Computed values

crystal, symmetry, method, result
Sc₇Ir₂S₂, "Imm2, No. 44", r²SCAN, unit-cell volume (Z = 2) 425.7 Å³
Pd3S, Cmcm, HISS, unit-cell volume (Z = 4) 249.6 Å³; volume per atom 15.60 Å³
CsNaMg2P2, P4mm, PET-MAD-S 1.6 (machine-learned potential), unit-cell volume 162.0 Å³; number of formula units Z 1; volume per atom 27.00 Å³
C₁₄H₂₈N₁₂O₁₀, "P1̄, No. 2", r2SCAN+rVV10, unit-cell volume (Z = 1) 508.8 Å³
Ta₄Mo, "R3̄m, No. 166", PET-OMAD-S (machine-learned potential), "unit-cell volume (hexagonal axes, Z = 3) 256.8 Å³; volume per atom 17.12 Å³"
Ba2LaRuO6, C2/m, GGA-PBEsol, unit-cell volume 308.1 Å³; number of formula units Z 2; volume per atom 15.41 Å³
NaAgGa₂Se₄, "I4̄, No. 82", DFT-LDA, unit-cell volume 395.6 Å³; number of formula units Z 2
In₂AlPSb₂, "C2/m, No. 12", GGA-PBE, unit-cell volume 642.4 Å³; number of formula units Z 4
Cd₄S₃Se, "Pmn2₁, No. 31", HSE, unit-cell volume 422.2 Å³; number of formula units Z 2
TaNbN2, P-62m, PET-OMat-S (machine-learned potential), unit-cell volume 132.4 Å³; number of formula units Z 3
InO, "I4/mmm, No. 139", optB88-vdW, unit-cell volume 153.6 Å³; number of formula units Z 4
Ca₂CdSO₆, "R3̄, No. 148", SCAN+rVV10, "unit-cell volume (hexagonal axes, Z = 3) 332.6 Å³; volume per atom 11.09 Å³"
HgSi₃C₃, "Pm3̄n, No. 223", r²SCAN, unit-cell volume 166.0 Å³; number of atoms in the cell 14
pyrite-type OsSe₂, -, GGA-PBEsol, unit-cell volume (Z = 4) 209.2 Å³
ordered Cs₀.₅K₀.₅P, "P2₁2₁2₁, No. 19", r2SCAN+rVV10, unit-cell volume (16 atoms) 501.4 Å³
MgCd₃S₂Te₂, "Cm, No. 8", GGA-PBEsol, unit-cell volume 456.8 Å³; number of formula units Z 2
HfZrAuZn, P4mm, optB88-vdW, unit-cell volume 76.77 Å³; number of atoms in the cell 4; volume per atom 19.19 Å³
NaFeO2, C2/m, r²SCAN, unit-cell volume (Z = 2) 84.24 Å³
Hf₄NbN₅, "R3̄m, No. 166", MACE-MPA-0 (machine-learned potential), unit-cell volume (hexagonal axes) 346.1 Å³; number of formula units Z 3
RbSbS₂, "P1̄, No. 2", GGA-PBE, unit-cell volume 515.0 Å³; number of atoms in the cell 16
PbSn₂SSe₂, "P3̄m1, No. 164", optB86b-vdW, unit-cell volume (6 atoms) 161.0 Å³; volume per atom 26.83 Å³
U2O3(PO4)2, I4/mmm, r²SCAN, unit-cell volume 555.3 Å³; number of atoms in the cell 30
PbCu₂O₂, "I4₁/amd, No. 141", SG4, unit-cell volume (20 atoms) 293.2 Å³
CoAl, P63/mmc, PET-OMat-S (machine-learned potential), unit-cell volume 49.39 Å³; number of formula units Z 2